LaCr4Se8 [R-3m], at 300 K | DFT (r2SCAN) | frequency ω at which the normalized cumulative κ_L of 100 nm grains reaches 50% 46 cm^-1 | frequency ω at which the normalized cumulative κ_L of 100 nm grains reaches 90% 107 cm^-1
La3LuBeS7 [P63], at 300 K | DFT (r2SCAN) | frequency ω at which the normalized cumulative κ_L of 100 nm grains reaches 50% 41 cm^-1 | frequency ω at which the normalized cumulative κ_L of 100 nm grains reaches 90% 141 cm^-1
Pb2CdI6 [P-31m, #162], temperature: 300 K | r²SCAN+rVV10 | frequency ω at which the normalized cumulative κ_L of 100 nm grains reaches 50% 22 cm^-1 | frequency ω at which the normalized cumulative κ_L of 100 nm grains reaches 90% 53 cm^-1
Ba2CaP2 [P21/c, #14], temperature: 600 K | r²SCAN+rVV10 | frequency ω at which the normalized cumulative κ_L of 100 nm grains reaches 50% 33 cm^-1 | frequency ω at which the normalized cumulative κ_L of 100 nm grains reaches 90% 190 cm^-1
AsPO5 [P212121], at 300 K | DFT (r2SCAN) | frequency ω at which the normalized cumulative κ_L of 100 nm grains reaches 50% 112 cm^-1 | frequency ω at which the normalized cumulative κ_L of 100 nm grains reaches 90% 261 cm^-1
K4Fe2O5 [P21/c], at 300 K | r²SCAN+U | frequency ω at which the normalized cumulative κ_L of 100 nm grains reaches 50% 59 cm^-1 | frequency ω at which the normalized cumulative κ_L of 100 nm grains reaches 90% 208 cm^-1
Rb2ZnGeSe4 [I-42m, #121], temperature: 600 K | r²SCAN+rVV10 | frequency ω at which the normalized cumulative κ_L of 100 nm grains reaches 50% 45 cm^-1 | frequency ω at which the normalized cumulative κ_L of 100 nm grains reaches 90% 122 cm^-1
ordered Mg0.5Cd0.5S [I-42d, #122], temperature: 300 K | DFT (r2SCAN) | frequency ω at which the normalized cumulative κ_L of 100 nm grains reaches 50% 47 cm^-1 | frequency ω at which the normalized cumulative κ_L of 100 nm grains reaches 90% 152 cm^-1
BaSrCa2Te4 [P2/m], at 600 K | r²SCAN+rVV10 | frequency ω at which the normalized cumulative κ_L of 100 nm grains reaches 50% 51 cm^-1 | frequency ω at which the normalized cumulative κ_L of 100 nm grains reaches 90% 93 cm^-1
GeSi2As4 [I-42m], at 300 K | DFT (r2SCAN) | frequency ω at which the normalized cumulative κ_L of 100 nm grains reaches 50% 83 cm^-1 | frequency ω at which the normalized cumulative κ_L of 100 nm grains reaches 90% 136 cm^-1
RbSnIO6 [P6322, #182], temperature: 300 K | DFT (r2SCAN) | frequency ω at which the normalized cumulative κ_L of 100 nm grains reaches 50% 77 cm^-1 | frequency ω at which the normalized cumulative κ_L of 100 nm grains reaches 90% 234 cm^-1
paramontroseite VO2 [Pnma], at 300 K | r²SCAN+U | frequency ω at which the normalized cumulative κ_L of 100 nm grains reaches 50% 124 cm^-1 | frequency ω at which the normalized cumulative κ_L of 100 nm grains reaches 90% 282 cm^-1
BiPt3O8 [P63mc, #186], temperature: 300 K | DFT (r2SCAN) | frequency ω at which the normalized cumulative κ_L of 100 nm grains reaches 50% 72 cm^-1 | frequency ω at which the normalized cumulative κ_L of 100 nm grains reaches 90% 213 cm^-1
ordered BaTe0.5S0.5 [R-3m, #166], temperature: 600 K | r²SCAN+rVV10 | frequency ω at which the normalized cumulative κ_L of 100 nm grains reaches 50% 50 cm^-1 | frequency ω at which the normalized cumulative κ_L of 100 nm grains reaches 90% 88 cm^-1
GdP5 [P21/m, #11], temperature: 600 K | DFT (r2SCAN) | frequency ω at which the normalized cumulative κ_L of 100 nm grains reaches 50% 65 cm^-1 | frequency ω at which the normalized cumulative κ_L of 100 nm grains reaches 90% 162 cm^-1
Y2Ti2O5Te2 [I4/mmm, #139], temperature: 600 K | r²SCAN+rVV10 | frequency ω at which the normalized cumulative κ_L of 100 nm grains reaches 50% 72 cm^-1 | frequency ω at which the normalized cumulative κ_L of 100 nm grains reaches 90% 346 cm^-1